Simulation summary

HoHSe in P-6m2 / r2SCAN meta-GGA (remark: signs depend on the cell's orientation) / clamped-ion electro-optic coefficient r22 0.67 pm/V
C12H22CaO14 in C2 / r²SCAN and r²SCAN+rVV10 (remark: signs depend on the cell's orientation) / clamped-ion electro-optic coefficient r22 0.25 pm/V / clamped-ion electro-optic coefficient r43 0.11 pm/V / clamped-ion electro-optic coefficient r61 0.03 pm/V / clamped-ion electro-optic coefficient r52 -0.03 pm/V / clamped-ion electro-optic coefficient r32 0.11 pm/V / clamped-ion electro-optic coefficient r41 -0.04 pm/V
AgBSe2 in I-42d / r2SCAN meta-GGA (remark: signs depend on the cell's orientation) / clamped-ion electro-optic coefficient r41 -1.61 pm/V / clamped-ion electro-optic coefficient r63 -1.46 pm/V
CaMg2CrN4 in Pmn2_1 / r2SCAN meta-GGA (remark: signs depend on the cell's orientation) / clamped-ion electro-optic coefficient r33 1.67 pm/V / clamped-ion electro-optic coefficient r13 -1.10 pm/V / clamped-ion electro-optic coefficient r51 -1.11 pm/V / clamped-ion electro-optic coefficient r23 -0.33 pm/V / clamped-ion electro-optic coefficient r42 -0.32 pm/V
Pb5Zr3Ti2O15 in Cm / r2SCAN meta-GGA (remark: signs depend on the cell's orientation) / clamped-ion electro-optic coefficient r33 1.42 pm/V / clamped-ion electro-optic coefficient r62 -0.54 pm/V / clamped-ion electro-optic coefficient r51 0.52 pm/V / clamped-ion electro-optic coefficient r42 0.01 pm/V / clamped-ion electro-optic coefficient r21 -0.53 pm/V / clamped-ion electro-optic coefficient r13 0.49 pm/V
AgAlSe2 in P-4m2 / r²SCAN and r²SCAN+rVV10 (remark: signs depend on the cell's orientation) / clamped-ion electro-optic coefficient r51 0.01 pm/V / clamped-ion electro-optic coefficient r13 0.01 pm/V
orthorhombic CdP2 / r2SCAN meta-GGA (remark: signs depend on the cell's orientation) / clamped-ion electro-optic coefficient r42 1.30 pm/V / clamped-ion electro-optic coefficient r33 1.27 pm/V / clamped-ion electro-optic coefficient r23 1.35 pm/V / clamped-ion electro-optic coefficient r51 -0.65 pm/V / clamped-ion electro-optic coefficient r13 -0.71 pm/V
Y2ScInS6 in R3 / r2SCAN meta-GGA (remark: signs depend on the cell's orientation) / clamped-ion electro-optic coefficient r33 0.73 pm/V / clamped-ion electro-optic coefficient r22 -0.90 pm/V / clamped-ion electro-optic coefficient r11 -0.03 pm/V / clamped-ion electro-optic coefficient r13 -0.35 pm/V / clamped-ion electro-optic coefficient r41 0.00 pm/V / clamped-ion electro-optic coefficient r51 -0.35 pm/V
Ca2GeB2O7 in P-42_1m / r2SCAN meta-GGA (remark: signs depend on the cell's orientation) / clamped-ion electro-optic coefficient r63 -0.01 pm/V / clamped-ion electro-optic coefficient r41 -0.01 pm/V
Ag3PS4 in P-43n / r2SCAN meta-GGA (remark: signs depend on the cell's orientation) / clamped-ion electro-optic coefficient r41 -1.42 pm/V
GaAlAsP in R3m / r2SCAN meta-GGA (remark: signs depend on the cell's orientation) / clamped-ion electro-optic coefficient r22 -1.75 pm/V / clamped-ion electro-optic coefficient r33 1.76 pm/V / clamped-ion electro-optic coefficient r13 -1.33 pm/V / clamped-ion electro-optic coefficient r51 -1.32 pm/V
Zr2Pt2AlBi in I-42d / r2SCAN meta-GGA (remark: signs depend on the cell's orientation) / clamped-ion electro-optic coefficient r41 -1.19 pm/V / clamped-ion electro-optic coefficient r63 -1.20 pm/V
Sm3CuSiS7 in P63 / r2SCAN meta-GGA (remark: signs depend on the cell's orientation) / clamped-ion electro-optic coefficient r33 -0.30 pm/V / clamped-ion electro-optic coefficient r13 -0.04 pm/V / clamped-ion electro-optic coefficient r51 -0.04 pm/V / clamped-ion electro-optic coefficient r41 0.00 pm/V
Na3Ca3AlP4 in P63mc / r2SCAN meta-GGA (remark: signs depend on the cell's orientation) / clamped-ion electro-optic coefficient r33 -1.98 pm/V / clamped-ion electro-optic coefficient r13 1.19 pm/V / clamped-ion electro-optic coefficient r51 1.11 pm/V
Ag2Ga2SeS3 in C2 / r2SCAN meta-GGA (remark: signs depend on the cell's orientation) / clamped-ion electro-optic coefficient r32 -1.63 pm/V / clamped-ion electro-optic coefficient r43 -1.66 pm/V / clamped-ion electro-optic coefficient r12 1.14 pm/V / clamped-ion electro-optic coefficient r52 -1.27 pm/V / clamped-ion electro-optic coefficient r61 1.11 pm/V / clamped-ion electro-optic coefficient r41 -1.21 pm/V
ZnHfN2 in P3m1 / r2SCAN meta-GGA (remark: signs depend on the cell's orientation) / clamped-ion electro-optic coefficient r22 0.68 pm/V / clamped-ion electro-optic coefficient r51 -0.30 pm/V / clamped-ion electro-optic coefficient r33 -0.42 pm/V / clamped-ion electro-optic coefficient r13 -0.25 pm/V
AlTa(PO4)2(SO4) in Cc / r2SCAN meta-GGA (remark: signs depend on the cell's orientation) / clamped-ion electro-optic coefficient r11 -0.72 pm/V / clamped-ion electro-optic coefficient r33 1.07 pm/V / clamped-ion electro-optic coefficient r23 -0.40 pm/V / clamped-ion electro-optic coefficient r13 -0.65 pm/V / clamped-ion electro-optic coefficient r42 -0.42 pm/V / clamped-ion electro-optic coefficient r21 0.57 pm/V
LiHgPO4 in P-42_1m / r2SCAN meta-GGA (remark: signs depend on the cell's orientation) / clamped-ion electro-optic coefficient r41 0.94 pm/V / clamped-ion electro-optic coefficient r63 0.78 pm/V
SrCaSi2P4 in I-4 / r2SCAN meta-GGA (remark: signs depend on the cell's orientation) / clamped-ion electro-optic coefficient r63 -1.20 pm/V / clamped-ion electro-optic coefficient r41 -1.36 pm/V / clamped-ion electro-optic coefficient r13 0.27 pm/V / clamped-ion electro-optic coefficient r51 0.31 pm/V
Ge2ON2 in Cmc2_1 / r2SCAN meta-GGA (remark: signs depend on the cell's orientation) / clamped-ion electro-optic coefficient r23 -0.48 pm/V / clamped-ion electro-optic coefficient r33 1.37 pm/V / clamped-ion electro-optic coefficient r13 -0.79 pm/V / clamped-ion electro-optic coefficient r51 -0.70 pm/V / clamped-ion electro-optic coefficient r42 -0.46 pm/V
WMo2S6 in P3m1 / r²SCAN and r²SCAN+rVV10 (remark: signs depend on the cell's orientation) / clamped-ion electro-optic coefficient r22 0.13 pm/V / clamped-ion electro-optic coefficient r51 -0.05 pm/V / clamped-ion electro-optic coefficient r13 -0.02 pm/V / clamped-ion electro-optic coefficient r33 0.01 pm/V
NaNd3GeS7 in P6_3 / r2SCAN meta-GGA (remark: signs depend on the cell's orientation) / clamped-ion electro-optic coefficient r33 0.11 pm/V / clamped-ion electro-optic coefficient r13 -0.32 pm/V / clamped-ion electro-optic coefficient r51 -0.31 pm/V / clamped-ion electro-optic coefficient r41 0.00 pm/V
HgBeTe2 in Cm / r²SCAN and r²SCAN+rVV10 (remark: signs depend on the cell's orientation) / clamped-ion electro-optic coefficient r42 3.32 pm/V / clamped-ion electro-optic coefficient r11 -4.46 pm/V / clamped-ion electro-optic coefficient r31 2.54 pm/V / clamped-ion electro-optic coefficient r62 2.37 pm/V / clamped-ion electro-optic coefficient r23 3.52 pm/V / clamped-ion electro-optic coefficient r21 2.23 pm/V
La3MgAlS7 in P6_3 / r2SCAN meta-GGA (remark: signs depend on the cell's orientation) / clamped-ion electro-optic coefficient r13 0.02 pm/V / clamped-ion electro-optic coefficient r33 0.18 pm/V / clamped-ion electro-optic coefficient r51 0.02 pm/V / clamped-ion electro-optic coefficient r41 0.00 pm/V
LaScGe2O7 in C2 / r2SCAN meta-GGA (remark: signs depend on the cell's orientation) / clamped-ion electro-optic coefficient r32 -0.08 pm/V / clamped-ion electro-optic coefficient r43 -0.07 pm/V / clamped-ion electro-optic coefficient r61 0.23 pm/V / clamped-ion electro-optic coefficient r52 0.20 pm/V / clamped-ion electro-optic coefficient r12 0.22 pm/V / clamped-ion electro-optic coefficient r41 0.20 pm/V
Cu2ZnSiSe4 in I-4 / r2SCAN meta-GGA (remark: signs depend on the cell's orientation) / clamped-ion electro-optic coefficient r41 1.49 pm/V / clamped-ion electro-optic coefficient r63 1.48 pm/V / clamped-ion electro-optic coefficient r51 1.33 pm/V / clamped-ion electro-optic coefficient r13 1.32 pm/V
ordered Ga0.5Al0.5N in Pmc2_1 / r2SCAN meta-GGA (remark: signs depend on the cell's orientation) / clamped-ion electro-optic coefficient r33 0.01 pm/V / clamped-ion electro-optic coefficient r13 0.14 pm/V / clamped-ion electro-optic coefficient r23 0.21 pm/V / clamped-ion electro-optic coefficient r51 0.14 pm/V / clamped-ion electro-optic coefficient r42 0.20 pm/V
ordered In0.5Ga0.5N in Pmc2_1 / r2SCAN meta-GGA (remark: signs depend on the cell's orientation) / clamped-ion electro-optic coefficient r13 0.99 pm/V / clamped-ion electro-optic coefficient r51 0.97 pm/V / clamped-ion electro-optic coefficient r33 0.16 pm/V / clamped-ion electro-optic coefficient r23 -0.08 pm/V / clamped-ion electro-optic coefficient r42 -0.08 pm/V
MgSiAsP in I212121 / r2SCAN meta-GGA (remark: signs depend on the cell's orientation) / clamped-ion electro-optic coefficient r63 2.97 pm/V / clamped-ion electro-optic coefficient r41 2.83 pm/V / clamped-ion electro-optic coefficient r52 2.84 pm/V